DFT results

CaRu₂O₆ in Pnma was studied in r2SCAN and HSE06, where its high-frequency dielectric constant equals 9.90, its vibrational part of the static dielectric constant equals 45.6, its refractive index equals 3.15, its double refraction equals 0.452, its reflectivity below the band gap equals 0.268 and its electronic polarisability equals 18.6 Å³ per formula unit.

Within r²SCAN, La on Zr's site next to Sr on Zr's site in monoclinic ZrO2 in P21/c is found to have an E_b for La_Zr¹⁻ + Sr_Zr²⁻ ⇌ (La_Zr–Sr_Zr)³⁻ (> 0 is attractive) of -0.18 eV.

LiPu2S3 in Immm was studied in r²SCAN, where its Pu local moment equals 4.94 Bohr magnetons.

Within r2SCAN-L, Cu₃Sc₂AlO₆ in C2/m (remark: doubtful: it includes the strain energy of another functional's geometry) is found to have a mixing enthalpy with respect to R3̄m CuAlO₂ and R3̄m CuScO₂ of 30.94 meV per atom.

Within r²SCAN, LaRhPdAl2 in P4/nmm is found to have an optical dielectric constant (real part, 633 nm) of -4.1 and a dielectric loss factor ε″ at 633 nm wavelength of 18.

Within r²SCAN, Nb₂Fe₃Cu in P6₃/mmc is found to have a worst-axis ρ_0λ of 19.1 ×10⁻¹⁶ Ω m².

Within r2SCAN+rVV10 shifted to the HSE06 gap, Bi₅Ga₃Cl₁₂ in R3̄c is found to have a static index of refraction (electronic only) of 2.32, a high-frequency dielectric constant of 5.38, a 589 nm refractive index of 2.62, a long-wavelength Δn of 0.226, a refractive-index anisotropy at 589 nm of 0.355 and a direct absorption onset at α = 1 μm⁻¹ of 2.46 eV.

Ba2Au3Ga5 in Ibam was studied in r²SCAN, where its ρ equals 8.91 g cm⁻³, its energy relative to competing phases equals 7 meV per atom, its cohesive energy equals 3.46 eV per atom and its Fermi-level density of states equals 0.45 per eV per atom.

Within GGA-PBEsol, LuS₂ in C2/m is found to have a directionally averaged hole effective mass (harmonic mean) of 0.766 mₑ, a shear modulus (VRH average) of 35.37 GPa, a VRH-averaged elastic modulus E of 92.52 GPa, a Voigt-Reuss-Hill Poisson ratio ν_VRH of 0.308, a speed of sound (longitudinal, polycrystalline) of 4.484 km s⁻¹ and a transverse elastic wave velocity in the polycrystal of 2.363 km s⁻¹.

MoCr in Pm3̄m was studied in r²SCAN, where its stiffness coefficient c11 equals 442 GPa, its stiffness coefficient c12 equals 116 GPa and its stiffness coefficient c44 equals 95.3 GPa.

Within HSE06 + spin-orbit coupling, copper hydride (CuH) in P6₃mc is found to have an intrinsic thermopower at 900 K of -95 μV K⁻¹.

Tl₂BiCuCl₆ in I4mm was studied in r2SCAN+rVV10 shifted to the HSE06 gap, where its ordinary refractive index at 589 nm equals 2.49 and its n_c(589 nm) equals 2.47.

An O self-interstitial (Oᵢ) in Sr₂Hf₃O₈ in C2/m (under the most favorable growth conditions for the defect) was studied in r2SCAN with HSE06 band edges, where its E_form at the VBM (q = +2) equals 0.43 eV, its E_form at the VBM (q = +1) equals 0.99 eV, its E_form at the VBM (q = 0) equals 1.91 eV, its E_form at the VBM (q = -1) equals 4.54 eV and its E_form at the VBM (q = -2) equals 8.05 eV.

Within MS1, Zr₂TiAg in P4/mmm (in the Zr₂TiCu lattice) is found to have a density of states within about 0.2 eV of the Fermi energy of 0.806 states/eV per atom.

Within r²SCAN, La₂MgPd₄Al₃ in P4̄m2 is found to have a D(E_F) of 0.68 per eV per atom.

Within r2SCAN with HSE06 band edges, N incorporated on the S sublattice (NS) in ordered AgGa₀.₅Al₀.₅S₂ in I4̄ (under the most favorable growth conditions for the defect) is found to have an E_form at the VBM (q = +2) of 3.13 eV, an E_form at the VBM (q = +1) of 3.51 eV, an E_form at the VBM (q = 0) of 2.87 eV and an E_form at the VBM (q = -1) of 3.72 eV.